With r2SCAN-L, we obtain for hexagonal GaPdY (P-62m, No. 189) ((0001) biaxial strain, ε = -2.4%) (remark: doubtful) an electronic density of states near the Fermi level (within about 0.2 eV) of 0.695 states/eV per atom and an E_strained − E_unstrained of 8.900 meV atom⁻¹.

Calculations on trigonal SrSiV2O8 (P-3m1, No. 164) with DFT-PBEsol yield an atomic volume of 13 Å^3/atom.

With DFT-PBEsol, we obtain for tetragonal Sn4NiPd (P4/mmm, No. 123) an atomic volume of 21 Å^3/atom.

Calculations on monoclinic PbSeHBr (C2/m, No. 12) with hybrid DFT (HSE06) yield a calculated lowest direct bandgap of 2.46 eV, a calculated band gap with SOC of 2.06 eV and a calculated smallest direct gap including spin–orbit coupling (SOC) of 2.16 eV.